{"formula": "amorphous Al0.79Hf0.16Ta0.05O1.63", "xc": "r²SCAN+rVV10", "remark": "a learned potential made the glass", "mass density [g cm⁻³]": 4.94}
{"formula": "Y8Pd", "sg": "P-62m", "xc": "DFT (PBEsol)", "ρ [g cm⁻³]": 5.265, "mean nearest-neighbour distance [Å]": 3.134, "a [Å]": 9.037, "c-axis length [Å]": 3.646, "⟨d⟩ from the Pd site to its 6 NNs [Å]": 2.881}